Computed values

With r2SCAN, we obtain for Bi1 Pd4 Pt4 (I4/mmm, tetragonal) an energy of formation of -0.10 eV per atom.